Simulation summary

At the DFT (r2SCAN) level, IrCuO3 [C2/m] shows a density ρ of 8.901 g/cm³, an average nearest-neighbor distance of 1.935 Å, a unit cell dimension a of 5.341 Å, a lattice parameter b of 8.349 Å, a cell parameter along the c axis of 5.674 Å and an angle β between the conventional lattice vectors a and c of 116.4 °.